Computed values

With r2SCAN, we obtain for KTa(PO4)2 (P-3) an energy above the convex hull of 0.0 meV per atom, a cohesive energy (E_coh) of 5.85 eV atom⁻¹, a theoretical density of 3.78 g/cm³ and a SOC-corrected formation energy of -2.661 eV atom⁻¹.